Calculated properties

Compound & Symmetry & Theory & Result \\
\hline
Ir$_3$RhSr$_2$As$_4$ & P$\bar{4}$m2, No. 115 & r2SCAN & arsenic 4p occupation number per atom 3.6; occupied As 4p band centre relative to E$_F$ -4.52 eV \\
Rh2AuGa2 & P4/mbm & r2SCAN & rhodium 4d occupation number per atom 8.5; occupied Rh 4d band centre relative to E$_F$ -2.39 eV; gold 5d occupation number per atom 9.7; occupied Au 5d band centre relative to E$_F$ -4.53 eV; gallium 4s occupation number per atom 1.1; occupied Ga 4s band centre relative to E$_F$ -7.47 eV \\
GeIr2Se5 & P2/m & r²SCAN+rVV10 & germanium 4s occupation number per atom 1.4; centroid of the occupied Ge 4s PDOS (E$_{VBM}$ = 0) -8.82 eV; germanium 4p occupation number per atom 2.3; iridium 5d occupation number per atom 7.7; centroid of the occupied Ir 5d PDOS (E$_{VBM}$ = 0) -3.04 eV; selenium 4p occupation number per atom 4.2 \\
BaPtAl3 & I4mm & r2SCAN & barium 5p occupation number per atom 5.9; occupied Ba 5p band centre relative to E$_F$ -13.06 eV; platinum 5d occupation number per atom 9.1; occupied Pt 5d band centre relative to E$_F$ -3.52 eV; aluminum 3p occupation number per atom 2.3; occupied Al 3p band centre relative to E$_F$ -2.73 eV \\